[hybrid DFT (HSE06)] orthorhombic SrV3O7 (#59): unit cell volume (22 atoms) = 306.9 Å³
[DFT (r2SCAN)] orthorhombic Ni3Cd (#25) (remark: doubtful): unit cell volume (Z = 1) = 50.85 Å³
[PET-OMAD-S (machine-learned potential)] rhombohedral Zn5SSe2Te2 (#160): unit-cell volume (hexagonal axes) = 717.3 Å³, number of formula units Z = 3
[PET-OMat-S (machine-learned potential)] α-MnTe (#194) (remark: not the ground state): cell volume V = 92.99 Å³, number of formula units Z = 2
[DFT (r2SCAN)] orthorhombic Co3Pt2 (#43): unit cell volume (Z = 8) = 518.8 Å³
[DFT (LDA)] orthorhombic Zn3GeTe (#47): volume of the conventional unit cell (5 atoms) = 105.1 Å³
[DFT (r2SCAN)] Y2NiZn (Amm2): cell volume V (Z = 2) = 174.1 Å³
[PBE+U] Fe2Ge2O7 (C2/m): cell volume (Z = 2) = 264.2 Å³
[BEEF-vdW] tetragonal HfMo3N4 (#139): unit cell volume (Z = 2) = 170.2 Å³, volume per atom = 10.64 Å³
[PET-OMat-S (machine-learned potential)] tetragonal LiPt6Cd (#123): volume of the conventional unit cell = 124.3 Å³, number of atoms in the cell = 8, volume per atom = 15.53 Å³
[DFT (r2SCAN)] orthorhombic Hf3Zr6N (#36): unit cell volume (Z = 4) = 846.8 Å³
[DFT (r2SCAN)] CsRbOsO2F4 (Cm): cell volume = 319.2 Å³, number of atoms in the cell = 18
[hybrid DFT (HSE06)] rhombohedral RbFe(CO3)2 (#166): unit-cell volume (hexagonal axes, 30 atoms) = 389.7 Å³
[r2SCAN+rVV10] La4CBi2 (P21/m): conventional cell volume = 455.6 Å³, number of formula units Z = 2
[DFT (r2SCAN)] triclinic SrTi2H6 (#2): volume of the conventional unit cell = 765.4 Å³, number of atoms in the cell = 72
[r2SCAN+rVV10] triclinic C10H24Ga2I6P2 (#2): unit-cell volume (44 atoms) = 640.6 Å³
[HSE12] cubic Y4AsN3 (#221): unit cell volume = 138.7 Å³, number of atoms in the cell = 8
[EAM (force field)] tetragonal CoAu (#129): volume of the unit cell = 56.05 Å³, number of atoms in the cell = 4
[DFT (r2SCAN)] trigonal Zn6S3Se2Te (#157): volume of the conventional unit cell = 264.4 Å³, number of formula units Z = 1
[DFT-PBE] rhombohedral Pb2STe (#160): volume of the unit cell (hexagonal axes) = 494.6 Å³, number of formula units Z = 3
[PET-OMat-S (machine-learned potential)] tetragonal Al2LaInSi (#107) (remark: doubtful: it relaxed to a cell whose proportions differ from the given one's by over 8%): volume of the unit cell (Z = 2) = 220.5 Å³, volume per atom = 22.05 Å³
[DFT-PBEsol] Ca2TaIr4Si3 (P-4m2): cell volume = 172.5 Å³, number of formula units Z = 1, volume per atom = 17.25 Å³
[DFT-PBEsol] monoclinic Cd2Sn2AsSb3 (#5): cell volume = 521.0 Å³, number of atoms in the cell = 16, volume per atom = 32.57 Å³
[DFT-PBEsol] TiNb2TaC4 (Pmm2): unit-cell volume = 85.89 Å³, number of formula units Z = 1